Calculated properties

LaSiP3 in P21/c, #14; GW (G0W0 from r²SCAN); theoretical least direct gap 1.56 eV; quasiparticle weight at valence top 0.76; quasiparticle weight at conduction bottom 0.78; theoretical band gap with spin-orbit coupling 1.42 eV; theoretical least direct gap with spin-orbit coupling 1.56 eV
Zn2TeSe in Cm; r²SCAN+rVV10 with HSE06 band edges; p type limit above valence band -0.57 eV; n type limit below conduction band 0.15 eV
palladium niobium oxide PdNb2O6 in C2/c, #15; DFT (r2SCAN); rms displacement at 298 K (O, a) 0.088 Å; rms displacement at 298 K (O, b) 0.094 Å; rms displacement at 298 K (O, c) 0.078 Å
Na(110) coating on Sr-terminated orthorhombic perovskite-structured SrHfO3(010); r²SCAN+rVV10 (remark: this method failed a lab check: a work of adhesion's change between two substrates); work of separation 0.550 J/m²; work of adhesion (at most twice the metal's surface energy) 0.526 J/m²; contact angle 0 degrees
PdPtIn2 intermetallic in P4/mmm, #123; rVV10; volume 18.7 Å³ per atom
Au4InGeSb2 in Fmmm, #69; DFT (r2SCAN); permittivity at 633 nm (ε1) -26; permittivity at 633 nm (ε2) 30
strontium manganese iron oxide Sr3MnFeO7 in I4mm, #107, N at the O position (next to 1 Fe and 1 Mn), 1/28 substitution; DFT (r2SCAN) (remark: doubtful); net spin moment of the cell 26.83 μB
rubidium strontium lanthanum bromide RbSr2LaBr8 in P2/m, #10; hybrid DFT (HSE06); theoretical band gap 5.20 eV
barium yttrium lithium selenide BaYLiSe3 in P21/m, #11; DFT (PBEsol); density 4.863 g/cm³; mean distance to the nearest neighbour 2.742 Å; lattice constant a 8.689 Å; lattice constant b 4.187 Å; lattice constant c 9.137 Å; β of the conventional cell 105.0 °
calcium gallium nitride Ca3GaN3 in P4/mmm, #123; PET-MAD-S 1.6 (machine-learned potential); elastic constant C44 25.73 GPa; Poisson's ratio (Hill average) 0.286; longitudinal speed of sound in a polycrystal 6.160 km/s; transverse speed of sound in a polycrystal 3.370 km/s; elastic Debye temperature 441.1 K
iron arsenide Fe7As16 in C2/m, #12; DFT (r2SCAN); volume 15.8 Å³ per atom
Mo0.25W0.75S2/WSTe bilayer; r²SCAN+rVV10 with HSE06 band edges; electron barrier from the lower sheet into the upper -0.896 eV
Pb7Se6Te in P-1, #2, neutral missing Pb atom (site 4 of 4), relative to the pure elements, supercell of 28 atoms; DFT (r2SCAN); defect formation energy 2.33 eV
mercury beryllium telluride HgBeTe2 in I-42d, #122; r²SCAN+rVV10; shear modulus 24.8 GPa; Young's modulus 64.1 GPa; Poisson ratio 0.29; density 6.97 g/cm³; hydrostatic bulk modulus 51.5 GPa; universal anisotropy index 0.65
copper niobium oxide Cu3Nb2O8 in P-1, #2, (001) slab, 11.5-Å-thick slab; hybrid DFT (HSE06) (remark: not the ground state); largest spin moment on one atom 0.757 μB
Y(SO4)(OH) in P21/c, #14; DFT (r2SCAN); elastic constant (C46) -7.2 GPa
manganese gallium selenide MnGa2Se4 in P-42m, #111, (110) slab, top layer a half layer of MnSe2, then Se; r²SCAN+rVV10; moment within spheres of topmost atoms (Mn) 4.22 μB
CaGeS2 in Pmc21, #26; DFT (r2SCAN); powder d 42.7 pm/V; largest d with pump and harmonic polarised alike 71.1 pm/V; Miller ratio 0.066 pm/V
Fe4CoGa5 in P4/mmm, +1% biaxial strain in the (001) plane; DFT (PBEsol); lattice constant a 2.880 Å; lattice constant c 14.09 Å; density 8.968 g/cm³; mean distance to the nearest neighbour 2.474 Å; shortest distance from Co to its first shell of neighbours 2.477 Å; longest distance from Co to its first shell of neighbours 2.477 Å
WNb3C4 in P-6m2; r²SCAN+D3(BJ)-ATM; volume 11.2 Å³ per atom
monoclinic NbAs2(10-1) contact on orthorhombic YAlO3(110); r²SCAN+rVV10 with HSE06 band edges (remark: this method failed a lab check: a barrier's change between two metals on one substrate); electron barrier 3.47 eV; hole barrier 3.89 eV
BaPd2Al3 intermetallic in P6/mmm, #191; PET-OMAD-S (machine-learned potential) (remark: without LO-TO splitting); top optical phonon 324 cm⁻¹
LaPtIn3 in I4mm; PET-OMAD-S (machine-learned potential) (remark: doubtful: it relaxed to a cell whose proportions differ from the given one's by over 8%); lowest optical phonon at the zone centre (negative if imaginary) 40.52 cm⁻¹
Rb2TlBr5 in I4mm; r²SCAN+rVV10; energy above hull 46 meV/atom; cohesive energy 2.71 eV/atom; density 4.20 g/cm³; formation energy with spin-orbit coupling -1.279 eV/atom